First-principles data

K2NaBi (P63/mmc) / r²SCAN / ΔH$_{f}$: -0.5 eV per atom
Sc$_{2}$V$_{2}$Ge$_{2}$N (I4/mmm) / r²SCAN / magnitude of C$_{Q}$(V): 11.1 MHz / highest-frequency V NQR line: 2.37 MHz / principal component of the electric field gradient at the germanium site: 0.82 ×10²¹ V/m² / Ge-site field-gradient asymmetry parameter: 0.41 / magnitude of C$_{Q}$(Ge): 3.89 MHz / highest-frequency Ge NQR line: 0.640 MHz